Simulation summary

DFT-r2SCAN predicts that Sr4AlRuO8 (Cmmm) has a r.m.s. amplitude of vibration of ruthenium parallel to the a axis at 298 K of 0.050 Å, an rms displacement u_rms of Ru along [010] at T = 298 K of 0.055 Å, a √⟨u_c²⟩ of Ru at 298 K of 0.050 Å, a r.m.s. amplitude of vibration of oxygen parallel to the a axis at 298 K of 0.082 Å, an rms displacement u_rms of O along [010] at T = 298 K of 0.078 Å and a √⟨u_c²⟩ of O at 298 K of 0.082 Å.
r²SCAN+U predicts that MnPtF6 (R-3) has a √⟨u_c²⟩ of Mn at 298 K of 0.095 Å, a root mean square atomic displacement (Mn, ⊥ c, 298 K) of 0.104 Å, a √⟨u_c²⟩ of Pt at 298 K of 0.083 Å, a root mean square atomic displacement (Pt, ⊥ c, 298 K) of 0.090 Å, a √⟨u_c²⟩ of F at 298 K of 0.130 Å and a root mean square atomic displacement (F, ⊥ c, 298 K) of 0.126 Å.
DFT-r2SCAN predicts that Y2HfO5 (Pnma) has a r.m.s. amplitude of vibration of oxygen parallel to the a axis at 298 K of 0.081 Å, an rms displacement u_rms of O along [010] at T = 298 K of 0.076 Å and a √⟨u_c²⟩ of O at 298 K of 0.084 Å.
r²SCAN+rVV10 predicts that La3MnS6 (Cmc21) has a r.m.s. amplitude of vibration of sulfur parallel to the a axis at 298 K of 0.118 Å, an rms displacement u_rms of S along [010] at T = 298 K of 0.116 Å and a √⟨u_c²⟩ of S at 298 K of 0.111 Å.